Computed values

| Crystal | Space group | Theory | Result |
|---|---|---|---|
| ScB₄N₅ | R3m | PET-OMat-S (machine-learned potential) | unit cell volume (hexagonal axes, 30 atoms) 219.0 Å³ |
| LaY₂Al₉ | R3̄m | DFT (r2SCAN) | unit cell volume (hexagonal axes, Z = 3) 717.1 Å³ |
| Cd₃MgZn₂Te₆ | P31m | SevenNet-l3i5 (machine-learned potential) | unit cell volume 406.3 Å³; number of atoms in the cell 12 |
| ScY₂AlO₆ | P6̄m2 | r2SCAN+rVV10 | unit cell volume (10 atoms) 125.7 Å³ |